Simulation summary

Crystal; Symmetry; Method; Result
Cu(N2)(AsF6); P212121; r2SCAN+rVV10; "conventional cell volume 545.2 Å³; number of formula units Z 4"
Sb4S2TeSeCl4; Cm, #8; HSE06+D3; volume of the unit cell (24 atoms) 722.7 Å³
boron subarsenide (B6As); -; r2SCAN; "unit-cell volume (hexagonal axes, 42 atoms) 387.2 Å³; volume per atom 9.220 Å³"
ordered Ag2Al0.5Ga0.5; Pmc2_1, #26; r2SCAN; "volume of the conventional unit cell 200.2 Å³; number of atoms in the cell 12"
HfTiSi; P4/nmm; WC; "unit cell volume 100.9 Å³; number of atoms in the cell 6"
SnSiO4; Cmmm, #65; revPBE; "unit cell volume 126.4 Å³; number of formula units Z 2"
Cd6TeS5; Cm, #8; PBEsol+D3; "unit cell volume (24 atoms) 578.4 Å³; volume per atom 24.10 Å³"
Mg3HgSSe3; Pm, #6; HSE06; "unit cell volume 208.8 Å³; number of formula units Z 1; volume per atom 26.10 Å³"
MnP-type palladium monosilicide; -; MACE-MPA-0 (machine-learned potential); unit cell volume (Z = 4) 117.7 Å³
Ba5Zr2P3; P3m1, #156; r2SCAN; "unit-cell volume (Z = 1) 410.9 Å³; volume per atom 41.09 Å³"
Ca2Pt6Ge; C2/m, #12; r2SCAN; cell volume (18 atoms) 324.4 Å³
Y2NbVO8; I-4, #82; PBEsol; unit cell volume (24 atoms) 286.6 Å³